Calculated properties

Calculations on PdTa2Se4S2 (C2/m, #12) with r²SCAN+rVV10 yield a volume-normalized absorption cross section of a small nanosphere in water (400–700 nm) of 8.2 μm²/μm³ and a volume-normalized absorption cross section of a small nanosphere in water (700–1350 nm) of 3.8 μm²/μm³.
Calculations on ordered Mg0.2Cd0.4Zn0.4O (C222, #21) with MACE-MPA-0 (machine-learned potential) yield a G_Hill of 29.59 GPa, a Young's modulus (Voigt–Reuss–Hill average) of 81.26 GPa, a frequency of the highest optical mode at Γ in the computed cell of 537.6 cm^-1, a ΔE relative to the I-4m2 configuration of -4.129 meV atom⁻¹, a Poisson's ratio from the Hill-averaged bulk and shear moduli of 0.373 and a v_L (polycrystal) of 5.188 km s⁻¹.
Calculations on ThNa2As2 (P-3m1, #164) with HSE06 yield a volume of 26.3 Å^3/atom.
Calculations on lanthanum at the hafnium position paired with phosphorus at the silicon position in zircon-type HfSiO4 with HSE06 (remark: La_Hf–P_Si(-4) has rearranged away from the named sites; some electrons of La_Hf–P_Si(-4) may be the host's own; La_Hf–P_Si(-4) may not be converged; some electrons of P_Si(-3) may be the host's own) yield a pair binding energy (positive means attraction) for (La_Hf–P_Si)^{4-} formed from La_Hf^{-} + P_Si^{3-} of -0.50 eV.
Calculations on PtK2 (Fm-3m, #225) with HSE06 (remark: doubtful: two programs disagree under PBEsol) yield a volume of 37.6 Å^3/atom.
With r2SCAN, we obtain for Sn2Ga3PdCa3 (P-62m, #189) a Sn 5s electron count per atom (filled states) of 1.5, a DOS-weighted average of E − E_F over occupied Sn 5s states of -7.23 eV, a Sn 5p electron count per atom (filled states) of 3.4 and a DOS-weighted average of E − E_F over occupied Sn 5p states of -2.01 eV.
Calculations on Ru3VP2 (Pmc21, #26) with r2SCAN yield a highest spin moment in any atom-centred sphere of 1.40 μB, an average spin splitting in the highest 1 eV of occupied states of 0.029 eV, a mean spin-splitting energy over the first 1 eV of the unoccupied bands of 0.034 eV, a maximum spin polarisation of the current of 11 % and an energy by which the best altermagnetic configuration is favored over the best non-altermagnetic one of 12 meV per magnetic atom.
With r2SCAN, we obtain for RhCo3Fe4 (P4/mmm, #123) a calculated band gap of 0.00 eV.
Calculations on ReP3 (Pnma, #62) with r2SCAN yield an electron effective mass along the a axis of 0.33 m_0, a conduction-band effective mass along c of 0.78 m_0 and an electron effective mass along b of 1.2 m_0.
Calculations on BeGePAs (Cc) with PET-OMAD-S+D3(BJ) (machine-learned potential) yield a G_Hill of 53.85 GPa, a Young's modulus (Voigt–Reuss–Hill average) of 133.0 GPa, a Poisson's ratio from the Hill-averaged bulk and shear moduli of 0.235, a v_L (polycrystal) of 5.958 km s⁻¹, a shear sound speed (polycrystalline) of 3.508 km s⁻¹ and an elastic-constant Debye temperature T_D of 443.3 K.
Calculations on PtRhNiNb (I-4m2, #119) with r2SCAN yield a d_NN(Nb–Pt) of 2.71 Å, a d_NN(Nb–Rh) of 2.71 Å and a d_NN(Ni–Rh) of 2.71 Å.
Calculations on BeCdO2 (Pna21, #33) with r2SCAN yield a m_e* of 0.35 m_0.
Calculations on CeBaK2Br8 (Pmmm, #47) with r²SCAN+rVV10 yield a calculated band gap of 0.34 eV.
With r²SCAN+rVV10, we obtain for Ti2TeSe6 (C2/m) a calculated band gap of 0.08 eV.
With r²SCAN + SOC, we obtain for holes in ordered CaSe0.5S0.5 (R-3m, #166) a largest ratio of power factor to scattering time at 300 K of 5.2 ×10¹⁰ W/(m K² s), a largest ratio of power factor to scattering time at 600 K of 16 ×10¹⁰ W/(m K² s) and a largest ratio of power factor to scattering time at 900 K of 32 ×10¹⁰ W/(m K² s).
Calculations on In3Co2Ca (Cmcm, #63) with r2SCAN yield a volume dependence of the magnetic moment, ∂ln m/∂ln V of 0.64 and a bulk modulus (K) of 52.7 GPa.
Calculations on AlCa3N3 (P4/mmm, #123) (+2% uniaxial strain along [001], other dimensions held) with PBEsol yield a D(E) averaged from about 0.2 eV below to about 0.2 eV above E_F of 0.362 states/eV per atom, an energy relative to the unstrained structure of 2.732 meV atom⁻¹ and a uniaxial tensile stress (negative in compression) of 2.734 GPa.
Calculations on CaGeF6 (Fm-3m) with TASK yield a m_e* of 0.93 m_0.
Calculations on the (102) surface plane of Zn3Be3P4 (Pmm2, #25) with PBEsol yield a γ_surf of 0.56 J/m2.
With LAK, we obtain for MoAs (P-6m2) a D(E) averaged from about 0.4 eV below to about 0.4 eV above E_F of 0.422 states/eV per atom.
Calculations on the (001) surface plane of In2ZnGeN4 (I-42m, #121) with r2SCAN (remark: may be polar) yield a γ_surf of 2.26 J/m2.
With r2SCAN, we obtain for AuFeZr2 (P4/mmm, #123) a bulk modulus B of 128 GPa.
With r²SCAN+U+rVV10 shifted to the HSE06 gap, we obtain for ZnMnCl6 (P-31m) a calculated absorption threshold measured from the band-gap energy of 0.23 eV, a direct optical absorption onset E_onset at 10 μm⁻¹ of 2.46 eV, a direct absorption coefficient at 589 nm of 0.00 per μm and an ideal solar cell efficiency η (thickness L = 0.5 μm, direct absorption) of 14.3 %.
With a test of r²SCAN+U's magnetic order (no splitting calculated), we obtain for Tc3VTi6O20 (I41md, #109) (remark: not an altermagnet) a mean AM spin splitting at the HSE06 level of 0.000 eV.